Q: What does r2SCAN give for Sr5Pd3 (space group I4/mcm)?
A: The states at the Fermi level is 0.46 per eV per atom.

Q: What does HSE06 give for hexagonal TiW3N4 (space group P-6m2)?
A: The density of states within about 0.2 eV of the Fermi level is 0.278 states/eV per atom.

Q: What does r2SCAN give for tetragonal BaCu6Si2 (space group P4/mmm)?
A: The states at the Fermi level per eV per atom of its element (Ba 5d) is 0.34, the states at the Fermi level per eV per atom of its element (Cu 3d) is 0.12 and the states at the Fermi level per eV per atom of its element (Si 3p) is 0.63.

Task: estimate the r2SCAN result for Li2NpN2 (space group P-3m1).
Answer: mean Bader basin volume (Li) 3.2 Å³, mean Bader basin volume (Np) 17.1 Å³ and mean Bader basin volume (N) 17.5 Å³

Q: What does r2SCAN+rVV10 give for rhombohedral ordered Mg0.5Cd0.5Te (space group R3m)?
A: The shear modulus is 13.3 GPa, the Young's modulus is 35.9 GPa, the Poisson ratio is 0.35, the density is 4.79 g/cm³, the hydrostatic bulk modulus is 40.5 GPa and the universal anisotropy index is 0.98.

Q: What does r2SCAN+rVV10 give for La(0001) (P6_3/mmc)/ZnF2(100) (P4_2/mnm)?
A: The shortest distance across is 2.34 Å and the interface dipole is -0.97 eV.

Task: estimate the r2SCAN+rVV10 result for NbP(001) (I4_1md)/Nd2O2Se(0001) (P-3m1).
Answer: shortest distance across 2.07 Å

Q: What does PET-OMat-S (machine-learned potential) give for tetragonal Ti4Mo (space group I4/m) (+1% [100] uniaxial strain)?
A: The energy relative to the unstrained cell is 0.436 meV/atom and the uniaxial stress, positive in tension is 0.845 GPa.

Task: estimate the r2SCAN result for rhombohedral SmZnPO (space group R-3m).
Answer: highest phonon frequency 547 cm-1, highest longitudinal phonon frequency at gamma 547 cm-1, mean phonon frequency 236 cm-1, Debye temperature of the mean phonon frequency 453 K, widest phonon gap 26 cm-1 and zero point energy 43.9 meV/atom

Q: What does r2SCAN+U give for triclinic ZnNi2AsO6 (space group P1)?
A: The energy above hull is 43 meV/atom and the density is 6.08 g/cm³.

Q: What does r2SCAN give for tetragonal ordered SnS0.75Se0.25 (space group I4/mmm)?
A: The density is 5.342 g/cm³, the mean distance to the nearest neighbour is 2.907 Å, the lattice constant a is 5.870 Å, the lattice constant c is 11.73 Å and the mean distance from the Sn site to its 6 nearest neighbours is 2.934 Å.

Q: What does r2SCAN with hybrid band edges give for the GaN–a-PrYO3 interface (remark: a learned potential made the glass; 4f levels left out)?
A: The hole barrier is 0.474 eV.